According to r2SCAN, Zr₄ZnP (P4/mcc, #124) has an average Bader charge of Zr of 0.74 e, an average Bader charge of Zn of -1.31 e and an average Bader charge of P of -1.65 e.
At the r2SCAN level, MgAg₄In (C2/m, #12) shows an average Bader charge of Mg of 1.57 e, an average Bader charge of Ag of -0.45 e and an average Bader charge of In of 0.24 e.
According to r2SCAN+rVV10, C₃H₆ClNO (P2₁/c, #14) has an average Bader charge of C of 0.55 e, an average Bader charge of H of 0.22 e, an average Bader charge of O of -1.27 e, an average Bader charge of N of -1.37 e and an average Bader charge of Cl of -0.32 e.
At the r2SCAN level, YCo₄Al (P6̄m2, #187) shows an average Bader charge of Y of 1.64 e, an average Bader charge of Co of -0.78 e and an average Bader charge of Al of 1.47 e.
According to r2SCAN, Zr₃NiIr₂Zn₃ (P6̄2m, #189) has an average Bader charge of Zr of 1.67 e, an average Bader charge of Ni of -0.86 e, an average Bader charge of Ir of -1.92 e and an average Bader charge of Zn of -0.11 e.
According to r2SCAN+rVV10, CsAcSnSe₃ (P2₁/m, #11) has an average Bader charge of Cs of 0.80 e, an average Bader charge of Ac of 1.99 e, an average Bader charge of Sn of 0.73 e and an average Bader charge of Se of -1.17 e.
At the r2SCAN level, Y₃Mg₃Ir₂Ag (P6̄2m, #189) shows an average Bader charge of Y of 1.61 e, an average Bader charge of Mg of 1.39 e, an average Bader charge of Ir of -3.06 e and an average Bader charge of Ag of -2.90 e.
At the r2SCAN+rVV10 level, NaAg₂ScBr₆ (R3, #146) shows an average Bader charge of Na of 0.87 e, an average Bader charge of Ag of 0.54 e, an average Bader charge of Sc of 1.93 e and an average Bader charge of Br of -0.65 e.
At the r2SCAN level, Hf2MoGa5 (I4/mmm) shows an average Bader charge of Hf of 1.31 e, an average Bader charge of Mo of -0.21 e and an average Bader charge of Ga of -0.48 e.
At the r2SCAN level, Mg₆Ga₅Bi (Cmmm, #65) shows an average Bader charge of Mg of 1.50 e, an average Bader charge of Ga of -1.48 e and an average Bader charge of Bi of -1.60 e.
At the r2SCAN level, ScNiGa₂ (Cmcm, #63) shows an average Bader charge of Sc of 1.55 e, an average Bader charge of Ni of -0.92 e and an average Bader charge of Ga of -0.32 e.
At the r2SCAN level, Na₂PtRh₂O₆ (C2/m, #12) shows an average Bader charge of Na of 0.89 e, an average Bader charge of Pt of 1.51 e, an average Bader charge of Rh of 1.32 e and an average Bader charge of O of -0.99 e.
According to r2SCAN, LaNi₄Sn₂ (I4/mcm, #140) has an average Bader charge of La of 1.41 e, an average Bader charge of Ni of -0.39 e and an average Bader charge of Sn of 0.07 e.
At the r2SCAN level, Ru4InSb12 (Im-3) shows an average Bader charge of Ru of -0.49 e, an average Bader charge of In of 0.53 e and an average Bader charge of Sb of 0.12 e.
According to r2SCAN+U, CaNiF₄ (I4/mcm, #140) has an average Bader charge of Ca of 1.70 e, an average Bader charge of Ni of 1.51 e and an average Bader charge of F of -0.80 e.
At the r2SCAN level, Sc₆Pd₇Al₁₆ (Fm3̄m, #225) shows an average Bader charge of Sc of 1.35 e, an average Bader charge of Pd of -3.54 e and an average Bader charge of Al of 1.05 e.
According to r2SCAN, PrRuO₃ (Pnma, #62) has an average Bader charge of Pr of 2.21 e, an average Bader charge of Ru of 1.45 e and an average Bader charge of O of -1.22 e.
At the r2SCAN+rVV10 level, PbTeS3 (Pnma) shows an average Bader charge of Pb of 1.10 e, an average Bader charge of Te of 1.25 e and an average Bader charge of S of -0.78 e.
According to r2SCAN, LaCuON (P4/nmm, #129) has an average Bader charge of La of 2.01 e, an average Bader charge of Cu of 0.68 e, an average Bader charge of O of -1.33 e and an average Bader charge of N of -1.36 e.
At the r2SCAN+rVV10 level, 3R-WS2 (R3m) shows an average Bader charge of W of 1.45 e and an average Bader charge of S of -0.73 e.
At the r2SCAN level, VRh₄Pt₄ (I4/mmm, #139) shows an average Bader charge of V of 1.40 e, an average Bader charge of Rh of -0.01 e and an average Bader charge of Pt of -0.34 e.
According to r2SCAN, LaNd₅N₆ (C2/m, #12) has an average Bader charge of La of 1.79 e, an average Bader charge of Nd of 1.85 e and an average Bader charge of N of -1.84 e.
At the r2SCAN+U level, rubidium hexafluorouranate(IV) (Cmcm, #63) shows an average Bader charge of Rb of 0.92 e, an average Bader charge of U of 2.87 e and an average Bader charge of F of -0.78 e.
According to r2SCAN, SrCaZn (P4/mmm) has an average Bader charge of Sr of 1.06 e, an average Bader charge of Ca of 0.95 e and an average Bader charge of Zn of -2.02 e.